Computed values

At the hybrid DFT (HSE06) level, HgEuGeSe$_{4}$ (#40) shows a theoretical band gap of 1.52 eV. In experiments on it, the band gap is 1.97 eV (orthorhombic).